{"formula": "CsClF2", "sg": "R-3m", "xc": "hybrid DFT (HSE06)", "conventional cell volume (hexagonal axes) [Å³]": 279.0, "number of atoms in the cell": 12, "volume per atom [Å³]": 23.25}
{"formula": "Rh2MgCa6", "sg": "Immm", "xc": "r²SCAN+rVV10", "unit-cell volume (36 atoms) [Å³]": 1045}
{"formula": "Mg2BeSeS2", "sg": "Cm", "xc": "DFT-PBEsol", "cell volume V [Å³]": 496.1, "number of atoms in the cell": 24}
{"formula": "SrAt3", "sg": "P21/m", "xc": "r²SCAN+rVV10", "unit-cell volume (8 atoms) [Å³]": 345.3}